Simulation summary

1. potassium cuprate(III) (KCuO2) in Cmcm, #63, (010)-oriented surface, K-terminated, with 2 O beneath: r²SCAN perpendicular relaxation of the outermost potassium atoms away from the slab's central plane -0.18 angstrom